DFT-r2SCAN run on ZrGe2N4 (space group I-42d, no. 122) (remark: doubtful: the cell and its end members may not have kept one structure) finished: energy of mixing from Zr3N4 and Ge3N4 in the I-43d structure = 69.75 meV/atom
DFT-HSE06 run on ordered Hf0.5Zr0.5O2 (space group Pc, no. 7), Ga_{Hf}–Y_{Hf} center, ordered mixed crystal (remark: the host may rearrange around Ga_Hf–Y_Hf(+2); the host may rearrange around Ga_Hf(+1); the host may rearrange around Y_Hf(+1)) finished: binding energy (positive if they attract) (Fermi level at the host's own trapped hole's level) = 0.96 eV